Computed values

Compound  Symmetry  Functional  Result
TlGa2S2  P-6m2  r2SCAN+rVV10  cell volume 115.5 Å³; number of formula units Z 1
In2SbP  P-4m2  PET-MAD-S 1.6+D3(BJ) (machine-learned potential)  conventional cell volume 118.4 Å³; number of formula units Z 1; volume per atom 29.60 Å³
VZrTiN3  P3m1  MACE-MPA-0 (machine-learned potential)  volume of the conventional unit cell (6 atoms) 60.74 Å³; volume per atom 10.12 Å³
LiTi3Ga4  P-4m2  r²SCAN  cell volume V (8 atoms) 126.1 Å³
PdGa2Se4  I-42d  r2SCAN+rVV10  unit cell volume (84 atoms) 2204 Å³
Zr2RuRh  Amm2  r²SCAN  unit-cell volume 285.0 Å³; number of formula units Z 4
KLi5Nb6O12  R-3m  r²SCAN  volume of the unit cell (hexagonal axes, Z = 3) 722.9 Å³; volume per atom 10.04 Å³
NbNi  P4/nmm  r2SCAN+rVV10  cell volume (4 atoms) 57.05 Å³
CaAt2  P-3m1  rev-vdW-DF2  unit cell volume (Z = 1) 129.1 Å³
rutile ZnF2  P42/mnm  PBEsol  unit cell volume 69.95 Å³; number of atoms in the cell 6
SnGe  P6_3mc  LDA  conventional cell volume 110.3 Å³; number of formula units Z 2
NiAuCd2  R3m  r²SCAN  cell volume (hexagonal axes) 207.6 Å³; number of atoms in the cell 12; volume per atom 17.30 Å³